First-principles data

Task: estimate the Boltzmann equation in PET-MAD, on a structure that the potential relaxed and DFT didn't result for rhombohedral ZnAlAsSe in R3m (temperature: 300, grain: 20).
Answer: mean lattice thermal conductivity at 300 K by the Boltzmann equation in a learned potential 17.44 W/(m K), lattice thermal conductivity in its best direction at 300 K by the Boltzmann equation in a learned potential 19.84 W/(m K), lattice thermal conductivity in its worst direction at 300 K by the Boltzmann equation in a learned potential 12.65 W/(m K), ratio of the best direction's lattice thermal conductivity to the worst's at 300 K by the Boltzmann equation in a learned potential 1.57, mean lattice thermal conductivity with one isotope of each element at 300 K by the Boltzmann equation in a learned potential 18.07 W/(m K) and mean width of the phonons, as a share of their frequency, at 300 K by the Boltzmann equation in a learned potential 0.71 %

Task: estimate the DFT (r2SCAN) result for a (0001) slab of hexagonal HfRuP in P6̄2m (terminated by Hf₃P over Ru₃P₂ and, on the other side, terminated by Ru₃P₂ over Hf₃P).
Answer: mean surface energy 2.49 J/m² and mean tensile surface stress averaged over directions 0.9 N/m

Q: What does r²SCAN+rVV10 give for rhombohedral LaYAsS in R3m?
A: The elastic constant (C11) is 148 GPa, the elastic constant (C12) is 43.0 GPa, the elastic constant (C13) is 61.6 GPa, the elastic constant (C33) is 129 GPa, the elastic constant (C44) is 71.1 GPa and the elastic constant (C14) is 24.2 GPa.

Task: estimate the r²SCAN+U result for triclinic YMnW₂O₈ in P1.
Answer: elastic constant (C24) 30.1 GPa, elastic constant (C25) -16.5 GPa, elastic constant (C26) 0.3 GPa, elastic constant (C34) -9.4 GPa, elastic constant (C35) -4.3 GPa and elastic constant (C36) 7.2 GPa

Task: estimate the r²SCAN+rVV10 result for Pm-3m LaPd3(110) on I4/mmm Bi2O2Se(103) (remark: this method failed a lab check: work of separation).
Answer: work of separation 1.67 J/m²

Task: estimate the WC result for Ca2AlNbO6 in Fm-3m (on the lattice of Sr2AlNbO6).
Answer: calculated band gap 3.02 eV

Task: estimate the DFT (r2SCAN) result for cubic lanthanum gallium garnet in Ia3̄d.
Answer: energy of formation -2.75 eV per atom

Q: What does r²SCAN+rVV10 give for orthorhombic Ga₂PN in Amm2?
A: The onset of strong absorption (10 per μm) is 2.154 eV, the reflectance at 589 nm is 28.78 %, the refractive index at 589 nm is 3.247, the extinction coefficient at 589 nm is 0.447, the refractive index at 193 nm is 1.857 and the extinction coefficient at 193 nm is 2.157.

Q: What does DFT (r2SCAN) give for Y3Ni4Ga4 in Immm?
A: The electrons per atom (filled shells, Y 4d) is 2.0, the band centre from the Fermi level (filled shells, Y 4d) is -2.36 eV, the electrons per atom (filled shells, Ni 3d) is 8.9, the band centre from the Fermi level (filled shells, Ni 3d) is -1.87 eV, the electrons per atom (filled shells, Ga 4s) is 1.2 and the band centre from the Fermi level (filled shells, Ga 4s) is -6.71 eV.

Task: estimate the r²SCAN+rVV10 result for orthorhombic Mg₄Te₃S in Pmn2₁.
Answer: volume 30.3 Å³ per atom

Q: What does DFT (r2SCAN) give for hexagonal Mo₂GeB in P6₃/mmc?
A: The electrons per atom (filled shells, Mo 4d) is 5.2, the band centre from the Fermi level (filled shells, Mo 4d) is -3.43 eV, the electrons per atom (filled shells, Ge 4s) is 1.3, the band centre from the Fermi level (filled shells, Ge 4s) is -9.37 eV, the electrons per atom (filled shells, Ge 4p) is 2.6 and the band centre from the Fermi level (filled shells, Ge 4p) is -3.81 eV.

Q: What does DFT (r2SCAN) give for a neutral Co vacancy in YCoGa in Pnma (Co-rich)?
A: The unrelaxed formation energy is 0.71 eV and the change of net moment is 1.4 μB.

Q: What does r²SCAN+rVV10 with HSE06 band edges give for a film of NaCl (100) on AgScSe₂ (101̄0)?
A: The valence offset (film less substrate) is -3.63 eV and the conduction offset (film less substrate) is 1.70 eV.

Task: estimate the perturbation theory (r²SCAN) result for triclinic AgCuZn₂Au₂Si₂Te₈ in P1.
Answer: electronic permittivity, as AMSET was given it 10.9

Q: What does r²SCAN+rVV10 give for cubic NaBaHO in F4̄3m?
A: The bulk modulus is 26 GPa.

Q: What does DFT (r2SCAN) give for rhombohedral LaNiRh₂ in R3̄m?
A: The plasma frequency is 2.99 eV, the rms Fermi velocity is 3.02 ×10⁵ m/s, the resistivity times mean free path is 17.7 ×10⁻¹⁶ Ω m², the lowest plasma frequency is 2.53 eV, the highest plasma frequency is 3.19 eV and the resistivity times mean free path along best axis is 16.4 ×10⁻¹⁶ Ω m².